Calculated properties

Q: What does r2SCAN+U give for FeCrTeO₆ [No. 102]?
A: The rms displacement of O along c at 298 K is 0.061 Å and the √⟨u_⊥c²⟩ of O at 298 K is 0.074 Å.

Q: What does HSE12s give for Pb₃In₂O₅Se [No. 123]?
A: The CBM effective mass is 0.20 m_e.

Q: What does DFT-r2SCAN give for the hafnium 4f core state in Hf₃Sb [No. 82] (reference: hafnium, in space group 194)?
A: The binding energy relative to the Fermi level is 14.23 eV, the chemical shift of the core level is 0.03 eV, the initial-state CLS is 0.04 eV and the BE shift due to core-hole screening is -0.01 eV.

Task: estimate the r2SCAN+rVV10 with HSE06 band edges result for substitutional Li on the Cd site (Li(Cd)) in AgCdInSe₃ [No. 8] (at the defect's most favorable μ limit) (remark: further charges may be stable).
Answer: charge-state -1 formation energy (EF at the VB maximum) 0.73 eV